Simulation summary

- HgTl$_2$PbBr$_4$ (space group C2/m, #12): PBEsol+D3(BJ) (remark: doubtful: it relaxed to a cell whose proportions differ from the given one's by over 8%) conventional cell volume (Z = 2) 479.5 Å³